HSE06+SOC gives the In0.9375Ga0.0625As0.375P0.625/In0.6875Al0.125Ga0.1875As interface, pseudomorphic on InP(001) a conduction band offset Ec(In0.6875Al0.125Ga0.1875As) − Ec(In0.9375Ga0.0625As0.375P0.625) of -0.074 eV, a valence band offset Ev(In0.9375Ga0.0625As0.375P0.625) − Ev(In0.6875Al0.125Ga0.1875As) of -0.190 eV, a calculated band gap of In0.9375Ga0.0625As0.375P0.625 of 0.971 eV and a calculated band gap of In0.6875Al0.125Ga0.1875As of 0.708 eV.

DFT-HSE06 predicts that the point defect Cr_Hf in Hf33.33O66.67 glass (remark: this method missed its lab check; a learned potential made the glass; often inside a band) has a site-to-site standard deviation of the vertical transition level (0 → +1) relative to the valence band maximum of 0.36 eV.

DFT-r2SCAN gives GeNb3O6 (P63/mcm) an unscreened free-carrier plasma energy ħω_p of 2.10 eV, an unscreened plasma energy (minimum over polarisation directions) of 0.30 eV, a lowest plasmon energy ħω_pl of 13.62 eV, a fraction of incident sunlight absorbed by an opaque specimen of 74 %, a daylight transmittance of a 10 nm film of 66 % and a spectral width of the indefinite-permittivity range of 0.44 eV.

DFT-r2SCAN predicts that bismuth oxide (Bi2O3) (Pbcn, no. 60) has a C44 of 10.2 GPa, a C55 of 34.5 GPa and a C66 of 36.2 GPa.

MACE-MPA-0 (machine-learned potential) gives CdHg2MgS4 (Cm) (remark: without LO-TO splitting) a maximum zone-center phonon frequency (no LO-TO splitting) of 306 cm^-1.

DFT-PBEsol predicts that the strontium cobalt oxide Sr3CoO6 (C2/m, no. 12) has a lowest optical phonon frequency at Γ (imaginary shown as negative) of 61.40 cm^-1.

r2SCAN+rVV10 predicts that the cesium calcium indium chloride CsCaInCl6 (P312, no. 149) has a principal EFG component Vzz at the Cs site of -5.22 ×10²¹ V/m², an EFG asymmetry parameter η at the Cs site of 0.00, a Cs NQCC (absolute value) of 0.433 MHz, a highest nuclear quadrupole resonance frequency of cesium of 0.093 MHz, a principal EFG component Vzz at the Ca site of 0.74 ×10²¹ V/m² and an EFG asymmetry parameter η at the Ca site of 0.00.

DFT-r2SCAN predicts that Rh3Pd2Pt3 intermetallic (C2/m, no. 12) has a closest Rh–Rh contact distance of 2.67 Å, a minimum rhodium–platinum bond distance d_min of 2.73 Å, a minimum palladium–platinum bond distance d_min of 2.74 Å and a minimum rhodium–palladium bond distance d_min of 2.74 Å.

r2SCAN+rVV10 gives the strontium lanthanum arsenide Sr3LaAs3 (P213, no. 198) a DOS effective mass md* of the conduction band of 2.1 mₑ, a conduction band effective density of states Nc at room temperature of 7.7e+19 cm^-3, a ΔE to next CB of 0.00 eV, a hole eff. mass of 0.47 mₑ, a valence-band density-of-states effective mass of 0.89 mₑ and an effective density of states in the valence band at room temperature of 2.1e+19 cm^-3.

DFT-r2SCAN predicts that the hafnium titanium gold nitride Hf2TiAuN (P4/mmm, no. 123) has an absorption cross section per unit volume of a small sphere in water from 400 to 700 nm of 14 μm²/μm³ and an absorption cross section per unit volume of a small sphere in water from 700 to 1350 nm of 4.2 μm²/μm³.

PET-OMat-S (machine-learned potential) predicts that the point defect Mg_Bi in Sc4ZrNi2Bi intermetallic (Fmmm, no. 69) (1-in-4 replacement) has a substitution energy of 1.94 eV.

r2SCAN+U shifted to the HSE06 gap predicts that the calcium cobalt fluoride CaCoF5 (C2/m, no. 12) has an index of refraction for c-polarized light (589 nm) of 1.47, a refractive index n along [010] at λ = 589 nm of 1.51 and a refractive index at 589 nm normal to the bc plane of 1.57.

DFT-r2SCAN predicts that Y5In intermetallic (Cm, no. 8) has a ρ × λ (worst axis) of 137 ×10⁻¹⁶ Ω m².

DFT-r2SCAN predicts that Rb2Li2GeO4 (P-1) has an occupation n_2p per O atom of 5.2 and an occupied O 2p band centre relative to the VBM of -1.39 eV.

r2SCAN+U gives the nickel iridium oxide Ni29Ir2O32 (C2/m, no. 12) a mean atomic volume of 9.4 A^3/atom.

DFT-PBEsol gives MgBeGe2As4 (I-4, no. 82) a Debye temperature derived from elastic moduli of 327.6 K.

r2SCAN+rVV10 predicts that the barium thorium telluride Ba3ThTe7 (Imm2, no. 44) has a closest Te–Te contact distance of 2.76 Å, a minimum thorium–tellurium bond distance d_min of 3.16 Å and a minimum barium–tellurium bond distance d_min of 3.49 Å.

BEEF-vdW predicts that a (0001)-cut slab of Fe2Co3 intermetallic (approx. thickness: 10 Å, orientation: {111} (parent cubic basis)) (remark: not the ground state) has a workfunction of 5.31 eV.

HSE06+SOC predicts that the Ge/Si0.1875Ge0.6875Sn0.125 interface, pseudomorphic on Ge(110) has a conduction band offset Ec(Si0.1875Ge0.6875Sn0.125) − Ec(Ge) of -0.0304 eV, a valence band offset Ev(Ge) − Ev(Si0.1875Ge0.6875Sn0.125) of -0.0820 eV, a calculated band gap of Ge of 0.716 eV and a calculated band gap of Si0.1875Ge0.6875Sn0.125 of 0.604 eV.

r2SCAN+rVV10 gives the potassium silver holmium chloride KAgHoCl5 (C2/c, no. 15) an energy offset between the first and second valence bands of 0.02 eV.

DFT-r2SCAN gives Si0.5Al0.33Ca0.17O1.013N0.434 glass (remark: a learned potential made the glass) a static dielectric constant of 8.29.

r2SCAN+rVV10 shifted to the HSE06 gap predicts that Cm2GeBr2 (P-3m1, no. 164) has a long-wavelength index of refraction of 3.51, an electronic contribution to the dielectric constant of 12.3, a n(589 nm) of 2.47, a birefringence Δn at long wavelengths of 1.110, a Δn at 589 nm of 1.350 and an E_onset (direct absorption, α = 1/μm) of 0.71 eV.

DFT-r2SCAN predicts that Hf2IrCu intermetallic (P4/mmm, no. 123) has a principal EFG component Vzz at the Cu site of -2.60 ×10²¹ V/m² and an EFG asymmetry parameter η at the Cu site of 0.00.

r2SCAN+D3(BJ) gives Te2As2Se (R-3m, no. 166) a mean atomic volume of 26.4 A^3/atom.

r2SCAN+SOC gives C9H14ClNO4S2 (P-1) a magnitude of the valence-band spin splitting of 0.00 meV, a spin-splitting coefficient αVB of 0.00 eV Å, a conduction-electron spin splitting of 0.00 meV and a conduction band spin splitting parameter αc of 0.00 eV Å.

DFT-r2SCAN gives the gold indium germanide Au2InGe (Pmmn, no. 59) a C11 of 110 GPa, a C12 of 71.1 GPa, a C13 of 89.3 GPa, a C22 of 160 GPa, a C23 of 72.7 GPa and a C33 of 110 GPa.

r2SCAN+U predicts that the manganese indium fluoride MnIn2F6 (P-1, no. 2) has a K/G of 2.22, a speed of sound (longitudinal) of 4.26 km s⁻¹, a transverse sound velocity of 2.26 km s⁻¹, a mean sound velocity vm of 2.52 km s⁻¹, a characteristic Debye temperature Θ of 313 K and a minimum lattice contribution to the thermal conductivity of 0.85 W/(m·K).

r2SCAN+rVV10 shifted to the HSE06 gap predicts that CdSnGe2Cl8 (P-1, no. 2) has a refractive index for 589 nm light polarised at an angle of 39° to the a-axis of 2.12, a n(589 nm) at 41° from c of 2.16 and a refractive index n at 39° from [010] (λ = 589 nm) of 2.19.

r2SCAN+rVV10 gives sodium ozonide (NaO3) (P21, no. 4) an average DOS within approximately ±0.2 eV of the Fermi level of 1.108 states/eV per atom.

r2SCAN+rVV10 predicts that Ga2Te5(101) (I4/m) on MgGeAs2(110) (I-42d) has a work of separation per unit area of 0.86 J/m2, a shortest interatomic distance across the interface of 2.41 Å and an interface dipole potential of -0.20 eV.

DFT-r2SCAN gives the lanthanum palladium silicide La2Pd6Si (P-3m1, no. 164) a La-5d N(EF) per eV per La atom of 0.50, a La-4f N(EF) per eV per La atom of 0.072, a Pd-4d N(EF) per eV per Pd atom of 0.30 and a Si-3p N(EF) per eV per Si atom of 1.17.

DFT-r2SCAN gives the titanium palladium carbide Ti2PdC (P63/mmc, no. 194) a K0 of 182 GPa.